* tetragonal SiWO₅ [#107]: SevenNet-0+D3(BJ) (machine-learned potential) cell volume 210.8 Å³, number of formula units Z 2, volume per atom 15.06 Å³